Li2U3V2O15 [I41/amd] by r2SCAN → conventional cell volume 1337 Å³, number of atoms in the cell 88
zinc metasilicate (ZnSiO3) [Cm] by PBEsol → conventional cell volume (20 atoms) 198.6 Å³
CsAg2CdF5 [Immm] by r2SCAN → conventional cell volume (18 atoms) 317.1 Å³, volume per atom 17.62 Å³
MgHgZn2Te4 [P-4m2] by r2SCAN → conventional cell volume 252.0 Å³, number of formula units Z 1
lithium aluminium oxide (LiAlO2) [P41212] by rigid-ion Morse (force field) → conventional cell volume 160.3 Å³, number of atoms in the cell 16
pseudowollastonite-type strontium metagermanate by r²SCAN+rVV10 → conventional cell volume 945.0 Å³, number of atoms in the cell 60, volume per atom 15.75 Å³
C40 chromium disilicide by LDA → conventional cell volume 102.6 Å³, number of atoms in the cell 9
Sc6MgSn [P4/mmm] by r2SCAN → conventional cell volume (Z = 1) 189.0 Å³